{"compound": "orthorhombic Zn₂BeS₃", "space_group": "Cmc2₁", "system": "element: Be", "method": "a learned potential, harmonic, at constant volume, without any electrons' part, on a structure that the potential relaxed and DFT didn't", "harmonic heat capacity at 298 K by a learned potential [J/(mol K)]": 125.4}
{"compound": "orthorhombic AuF", "space_group": "Pnma", "method": "r2SCAN+rVV10", "vibrational entropy (50 K) [J/(mol K)]": 9.2, "vibrational entropy (100 K) [J/(mol K)]": 23.8, "vibrational entropy (200 K) [J/(mol K)]": 47.6, "vibrational entropy (298 K) [J/(mol K)]": 64.8, "vibrational entropy (600 K) [J/(mol K)]": 97.6, "vibrational entropy (1000 K) [J/(mol K)]": 122.8}
{"compound": "amorphous Al76Mg24 oxide", "method": "r2SCAN+rVV10", "remark": "a learned potential made the glass", "vibrational entropy at 300 K [k_B per atom]": 1.66, "zero-point energy [meV/atom]": 87.7}
{"compound": "hexagonal UAu₂", "space_group": "P6/mmm", "method": "r2SCAN", "energy above hull [meV/atom]": 0.0, "cohesive energy [eV/atom]": 4.59, "states at Fermi level [per eV per atom]": 0.39, "unenhanced Sommerfeld coefficient [mJ/(mol K²)]": 2.73, "density [g/cm³]": 16.73, "formation energy with spin-orbit coupling [eV/atom]": -0.509}
{"compound": "SrAcAl3O7", "space_group": "Cmm2", "method": "r2SCAN", "isochoric heat capacity (50 K) [J/(mol K)]": 36, "isochoric heat capacity (100 K) [J/(mol K)]": 90, "isochoric heat capacity (200 K) [J/(mol K)]": 168, "isochoric heat capacity (298 K) [J/(mol K)]": 215, "isochoric heat capacity (600 K) [J/(mol K)]": 270, "isochoric heat capacity (1000 K) [J/(mol K)]": 288}
{"compound": "monoclinic La₃YSc₄O₁₂", "space_group": "Pm", "method": "r2SCAN", "isochoric heat capacity (50 K) [J/(mol K)]": 60, "isochoric heat capacity (100 K) [J/(mol K)]": 166, "isochoric heat capacity (200 K) [J/(mol K)]": 326, "isochoric heat capacity (298 K) [J/(mol K)]": 402, "isochoric heat capacity (600 K) [J/(mol K)]": 470, "isochoric heat capacity (1000 K) [J/(mol K)]": 488}
{"compound": "rhombohedral ordered ZnSe₀.₇₅S₀.₂₅", "space_group": "R3m", "method": "r2SCAN", "volume at 300 K [Å³/atom]": 22.11, "density at 300 K [g/cm³]": 4.98, "static bulk modulus [GPa]": 68, "bulk modulus at 0 K [GPa]": 67, "bulk modulus at 300 K [GPa]": 66, "heat capacity at constant pressure at 300 K [J/(mol K)]": 47.2}
{"compound": "tetragonal Sc₄IrZn₃", "space_group": "P4/mmm", "method": "r2SCAN", "energy above hull [meV/atom]": 1, "cohesive energy [eV/atom]": 4.07, "states at Fermi level [per eV per atom]": 0.65, "unenhanced Sommerfeld coefficient [mJ/(mol K²)]": 12.24, "density [g/cm³]": 6.60, "formation energy with spin-orbit coupling [eV/atom]": -0.607}
{"compound": "orthorhombic NbNiCu", "space_group": "Immm", "method": "r2SCAN", "energy above hull [meV/atom]": 55, "cohesive energy [eV/atom]": 5.08, "states at Fermi level [per eV per atom]": 0.70, "unenhanced Sommerfeld coefficient [mJ/(mol K²)]": 4.95, "density [g/cm³]": 9.07}
{"compound": "tetragonal ZrPd₅As", "space_group": "P4/mmm", "method": "PBEsol+DMFT", "electronic heat capacity coefficient γ [mJ/(mol K²)]": 7.574}
{"compound": "hexagonal V₄AlC₂Sb", "space_group": "P6̄m2", "method": "r2SCAN", "energy above hull [meV/atom]": 129, "cohesive energy [eV/atom]": 5.42, "states at Fermi level [per eV per atom]": 0.58, "unenhanced Sommerfeld coefficient [mJ/(mol K²)]": 10.96, "density [g/cm³]": 6.13, "formation energy with spin-orbit coupling [eV/atom]": -0.411}
{"compound": "tetragonal Sr₂Ni₃RhAs₄", "space_group": "P4̄m2", "method": "r2SCAN", "energy above hull [meV/atom]": 35, "cohesive energy [eV/atom]": 4.18, "states at Fermi level [per eV per atom]": 0.57, "unenhanced Sommerfeld coefficient [mJ/(mol K²)]": 13.4, "density [g/cm³]": 7.13}
{"compound": "SrRh2As2", "space_group": "I4/mmm", "method": "PBEsol", "lowest optical phonon at the zone centre (negative if imaginary) [cm⁻¹]": 99.74, "mean linear thermal expansion coefficient at 300 K [10⁻⁶/K]": 11.82, "mean Grüneisen parameter at 300 K": 1.407, "heat capacity at constant pressure at 300 K [J/(mol K)]": 122.50, "entropy at 298.15 K [J/(mol K)]": 187.10}
{"compound": "double perovskite Ba₂DyReO₆", "method": "r2SCAN", "energy above hull [meV/atom]": 0.0, "states at Fermi level [per eV per atom]": 0.41, "unenhanced Sommerfeld coefficient [mJ/(mol K²)]": 9.7, "density [g/cm³]": 8.12, "net moment without 4f moments [μB per formula unit]": 0.00, "formation energy with spin-orbit coupling [eV/atom]": -2.924}
{"compound": "orthorhombic Na₅MnO₄", "space_group": "Pmn2₁", "method": "r2SCAN+U", "vibrational entropy (50 K) [J/(mol K)]": 13, "vibrational entropy (100 K) [J/(mol K)]": 58, "vibrational entropy (200 K) [J/(mol K)]": 157, "vibrational entropy (298 K) [J/(mol K)]": 236, "vibrational entropy (600 K) [J/(mol K)]": 395, "vibrational entropy (1000 K) [J/(mol K)]": 519}
{"compound": "non-crystalline B–N (69 at.% B and 31 at.% N, mass density 2.935 g cm⁻³)", "method": "r2SCAN+rVV10", "remark": "a learned potential made the glass", "vibrational entropy at 300 K [k_B per atom]": 0.684, "zero-point energy [meV/atom]": 139}
{"compound": "tetragonal Ni₉Al₂As", "space_group": "P4/mmm", "method": "r2SCAN", "energy above hull [meV/atom]": 17, "cohesive energy [eV/atom]": 4.67, "states at Fermi level [per eV per atom]": 0.48, "unenhanced Sommerfeld coefficient [mJ/(mol K²)]": 13.7, "density [g/cm³]": 8.26}
{"compound": "In2AlO4", "space_group": "P2/m", "method": "PET-MAD, harmonic, on a structure that the potential relaxed and DFT didn't", "ratio of the lowest phonon gap's upper edge to its lower (1 if there is no gap) by a learned potential": 1.05, "zero-point energy by a learned potential [meV per atom]": 68.8, "vibrational entropy at 298 K by a learned potential [J/(mol K)]": 133.0}
{"compound": "La6Ge3I5", "space_group": "C2/m", "method": "r2SCAN+rVV10", "energy above hull [meV/atom]": 0.0, "cohesive energy [eV/atom]": 4.65, "states at Fermi level [per eV per atom]": 0.23, "unenhanced Sommerfeld coefficient [mJ/(mol K²)]": 7.6, "density [g/cm³]": 5.52, "formation energy with spin-orbit coupling [eV/atom]": -1.442}
{"compound": "Tl2Pt2O7", "space_group": "Fd-3m", "method": "r2SCAN", "isochoric heat capacity (50 K) [J/(mol K)]": 41, "isochoric heat capacity (100 K) [J/(mol K)]": 89, "isochoric heat capacity (200 K) [J/(mol K)]": 164, "isochoric heat capacity (298 K) [J/(mol K)]": 207, "isochoric heat capacity (600 K) [J/(mol K)]": 253, "isochoric heat capacity (1000 K) [J/(mol K)]": 266}
{"compound": "non-crystalline La-Hf-Zr-O-N (cation ratio La:Hf:Zr = 39:33:28, N/(N+O) = 0.43)", "method": "r2SCAN+rVV10", "remark": "a learned potential made the glass", "vibrational entropy at 300 K [k_B per atom]": 2.74, "zero-point energy [meV/atom]": 60.2}
{"compound": "monoclinic RbAg₅F₈", "space_group": "C2/m", "method": "r2SCAN", "energy above hull [meV/atom]": 59, "cohesive energy [eV/atom]": 3.05, "states at Fermi level [per eV per atom]": 0.37, "unenhanced Sommerfeld coefficient [mJ/(mol K²)]": 12.2, "density [g/cm³]": 6.00}
{"compound": "Ti3Co3NiPtAl2", "space_group": "Cm", "system": "-3.6% uniaxial strain along [010]", "method": "PBEsol+DMFT", "electronic heat capacity coefficient γ [mJ/(mol K²)]": 37.91}
{"compound": "Ba2CeSbO6", "space_group": "C2/m", "method": "r2SCAN+U", "vibrational entropy (50 K) [J/(mol K)]": 29, "vibrational entropy (100 K) [J/(mol K)]": 88, "vibrational entropy (200 K) [J/(mol K)]": 189, "vibrational entropy (298 K) [J/(mol K)]": 267, "vibrational entropy (600 K) [J/(mol K)]": 424, "vibrational entropy (1000 K) [J/(mol K)]": 547}
{"compound": "hexagonal CePtCd", "space_group": "P6̄2m", "method": "r2SCAN", "energy above hull [meV/atom]": 0.0, "cohesive energy [eV/atom]": 4.47, "states at Fermi level [per eV per atom]": 1.06, "unenhanced Sommerfeld coefficient [mJ/(mol K²)]": 7.47, "density [g/cm³]": 10.73, "formation energy with spin-orbit coupling [eV/atom]": -0.870}
{"compound": "tetragonal ZrMnNiAl₅", "space_group": "I4mm", "method": "r2SCAN", "energy above hull [meV/atom]": 55, "cohesive energy [eV/atom]": 4.42, "states at Fermi level [per eV per atom]": 0.57, "unenhanced Sommerfeld coefficient [mJ/(mol K²)]": 10.64, "density [g/cm³]": 4.70}
{"compound": "cubic Pd₂AgSn", "space_group": "Fm3̄m", "system": "(110) face, 6.8 Å film", "method": "PBEsol+DMFT", "electronic heat capacity coefficient γ [mJ/(mol K²)]": 6.156}
{"compound": "Rh6In5Ga", "space_group": "Cmmm", "method": "r2SCAN", "energy above hull [meV/atom]": 24, "cohesive energy [eV/atom]": 4.48, "states at Fermi level [per eV per atom]": 0.56, "unenhanced Sommerfeld coefficient [mJ/(mol K²)]": 15.8, "density [g/cm³]": 10.92}
{"compound": "tetragonal SrPd₃B", "space_group": "I4mm", "method": "r2SCAN", "energy above hull [meV/atom]": 91, "cohesive energy [eV/atom]": 4.54, "states at Fermi level [per eV per atom]": 0.35, "unenhanced Sommerfeld coefficient [mJ/(mol K²)]": 4.10, "density [g/cm³]": 8.38}
{"compound": "tetragonal La₅Co₂Pt", "space_group": "I4/mcm", "method": "r2SCAN", "energy above hull [meV/atom]": 108, "cohesive energy [eV/atom]": 4.63, "states at Fermi level [per eV per atom]": 0.79, "unenhanced Sommerfeld coefficient [mJ/(mol K²)]": 14.96, "density [g/cm³]": 8.22, "formation energy with spin-orbit coupling [eV/atom]": -0.277}
{"compound": "BaCu2Si", "space_group": "Cmcm", "method": "r2SCAN", "energy above hull [meV/atom]": 51, "cohesive energy [eV/atom]": 3.87, "states at Fermi level [per eV per atom]": 0.46, "unenhanced Sommerfeld coefficient [mJ/(mol K²)]": 4.32, "density [g/cm³]": 5.76}
{"compound": "orthorhombic YPtZn₃", "space_group": "Cmcm", "method": "r2SCAN", "energy above hull [meV/atom]": 51, "cohesive energy [eV/atom]": 3.47, "states at Fermi level [per eV per atom]": 0.51, "unenhanced Sommerfeld coefficient [mJ/(mol K²)]": 6.00, "density [g/cm³]": 8.88, "formation energy with spin-orbit coupling [eV/atom]": -0.621}